Calculated properties

PBEsol gives eta-manganese(II) nitride in I4/mmm a current weighted mean free path at 300 K of 2.3 nm and a size of the currents spin polarisation of 0.0 %.

PBEsol predicts that GdScGe in I4/mmm has a current weighted mean free path at 300 K of 3.4 nm.